First-principles data

Calculations on orthorhombic CoIn$_2$Cu$_2$ (Fmmm) with DFT (PBEsol) yield a unit-cell volume of 315.6 Å³, a number of formula units Z of 4 and a volume per atom of 15.78 Å³.
Calculations on rhombohedral ScYO$_3$ (R3c) with DFT (PBE) yield a unit-cell volume (hexagonal axes, Z = 6) of 390.9 Å³ and a volume per atom of 13.03 Å³.
Calculations on ScTiIrGa (P4mm) with vdW-DF yield a unit-cell volume of 69.86 Å³, a number of formula units Z of 1 and a volume per atom of 17.46 Å³.
Calculations on orthorhombic BaNi$_3$O$_4$ (Cmmm) with MACE-MPA-0 (machine-learned potential) (remark: doubtful: it relaxed to a cell whose proportions differ from the given one's by over 8%) yield a unit-cell volume (Z = 2) of 249.3 Å³.
With r2SCAN meta-GGA, we obtain for monoclinic RbNbSBr$_4$ (C2) a unit-cell volume of 460.2 Å³ and a number of atoms in the cell of 14.
With OFR2, we obtain for hexagonal TiPtGe (P$\bar{6}$m2) a unit-cell volume of 45.49 Å³ and a number of atoms in the cell of 3.
Calculations on cubic MgScCuSn (F$\bar{4}$3m) with BLYP yield a unit-cell volume of 324.8 Å³ and a number of atoms in the cell of 16.
Calculations on tetragonal Y$_2$AgSn (P4/mmm) with GAM (remark: doubtful: it relaxed to a cell whose proportions differ from the given one's by over 8%) yield a unit-cell volume (Z = 1) of 104.1 Å³.
With DFT (PBEsol), we obtain for MgCdTeS (Pm) a unit-cell volume (8 atoms) of 226.7 Å³.
Calculations on tetragonal Sr$_2$ZrSnO$_6$ (I4/m) with MACE-MPA-0 (machine-learned potential) yield a unit-cell volume of 280.7 Å³, a number of atoms in the cell of 20 and a volume per atom of 14.04 Å³.
With r2SCAN meta-GGA, we obtain for tetragonal TiIrCoGe (I$\bar{4}$m2) a unit-cell volume of 106.3 Å³ and a number of formula units Z of 2.
Calculations on Ni5Al (P4/mmm) with DFT-LDA yield a unit-cell volume of 62.97 Å³ and a number of atoms in the cell of 6.
Calculations on trigonal Ca$_2$La$_2$O$_5$ (P$\bar{3}$) with r2SCAN meta-GGA yield a unit-cell volume of 989.1 Å³, a number of atoms in the cell of 63 and a volume per atom of 15.70 Å³.
Calculations on triclinic K$_4$SnO$_4$ (P$\bar{1}$) with r2SCAN+rVV10 yield a unit-cell volume of 353.0 Å³, a number of formula units Z of 2 and a volume per atom of 19.61 Å³.
With PET-MAD-S 1.6+D3(BJ) (machine-learned potential), we obtain for HfGeS3Se (P3m1) a unit-cell volume of 130.6 Å³ and a number of formula units Z of 1.
With BLYP, we obtain for double perovskite La$_2$MgTiO$_6$ a unit-cell volume (Z = 2) of 258.4 Å³.
Calculations on tetragonal PtAuCuIn (I$\bar{4}$m2) with PET-OMat-S (machine-learned potential) yield a unit-cell volume of 132.1 Å³, a number of formula units Z of 2 and a volume per atom of 16.51 Å³.
Calculations on Zr4PtZn (Cmmm) with PET-OMAD-S (machine-learned potential) yield a unit-cell volume of 234.7 Å³ and a number of formula units Z of 2.
With r2SCAN+D3(BJ)-ATM, we obtain for rhombohedral Li$_4$AgCl$_5$ (R$\bar{3}$m) a unit-cell volume (hexagonal axes) of 519.7 Å³ and a number of formula units Z of 3.
With r2SCAN meta-GGA, we obtain for RbHf2Zr2N5 (P63/mmc) a unit-cell volume of 269.6 Å³, a number of formula units Z of 2 and a volume per atom of 13.48 Å³.
Calculations on orthorhombic PbTiO$_3$ (Amm2) with rev-vdW-DF2 yield a unit-cell volume of 125.0 Å³ and a number of formula units Z of 2.
Calculations on orthorhombic ZnHgSTe (Pmm2) with SOGGA yield a unit-cell volume of 207.5 Å³ and a number of formula units Z of 2.
With PET-OMat-S (machine-learned potential), we obtain for Pd2CuAu (P3m1) a unit-cell volume (4 atoms) of 60.92 Å³ and a volume per atom of 15.23 Å³.
With HSE06+D3(BJ), we obtain for trigonal ZrSn$_2$Se$_6$ (P$\bar{3}$m1) a unit-cell volume of 219.0 Å³ and a number of atoms in the cell of 9.
Calculations on hexagonal TlAs$_2$ (P6/mmm) with TPSS yield a unit-cell volume (Z = 1) of 68.89 Å³.
With DFT (PBE), we obtain for tetragonal Sc$_2$Ni$_2$GeTe (P$\bar{4}$m2) a unit-cell volume of 108.0 Å³ and a number of atoms in the cell of 6.
Calculations on trigonal Ag$_7$Al$_2$ (P$\bar{3}$m1) with DFT (PBEsol) yield a unit-cell volume of 146.9 Å³ and a number of formula units Z of 1.
Calculations on rhombohedral NaTaO$_2$ (R3m) with DFT (PBEsol) yield a unit-cell volume (hexagonal axes) of 131.1 Å³ and a number of atoms in the cell of 12.
With revPBE+D3, we obtain for tetragonal Na$_3$WO$_4$Cl (P4/nmm) (remark: D3 may have made this false) a unit-cell volume (18 atoms) of 301.5 Å³.
With DFT (PBE), we obtain for trigonal BiVO$_4$ (P3$_1$21) a unit-cell volume (18 atoms) of 331.9 Å³ and a volume per atom of 18.44 Å³.
Calculations on wurtzite ZnTe (P63mc) with PBEsol+D3(BJ) yield a unit-cell volume (Z = 2) of 111.3 Å³.
Calculations on monoclinic ordered Hf$_{0.25}$Zr$_{0.25}$Ti$_{0.5}$O$_2$ (P2) with PET-OMat-S (machine-learned potential) yield a unit-cell volume of 156.6 Å³ and a number of atoms in the cell of 12.